| formula | symmetry | theory | result |
|---|---|---|---|
| tetragonal InMoV2 | P4/mmm | r2SCAN meta-GGA | energy of formation -0.05 eV per atom |
| rhombohedral NpKCs2Cl6 | R-3m | r²SCAN+U | volume 37.2 Å³ per atom |
| La2PtP | R-3m | r²SCAN+rVV10 | permittivity at 633 nm (ε1) 12; permittivity at 633 nm (ε2) 7.7 |
| C13H10BrN5O8 | P1 | r²SCAN+rVV10 | energy above hull 483 meV/atom; cohesive energy 4.83 eV/atom; density 1.92 g/cm³ |